DFT results

Compound, Symmetry, Functional, Frequency of the strongest Raman-active phonon [cm-1], Percent area of the most intense Raman band, Scattering efficiency of the strongest Raman line [×10⁻⁹ per cm per sr], Spectrally integrated Raman efficiency (all bands) [×10⁻⁹ per cm per sr], Mean ε∞
AuGaS2, Cc, r²SCAN, 204, 48, 2400, 5000, 6.87
K2PbP4O12, #82, r²SCAN, 1150, 22, 58, 260, 2.61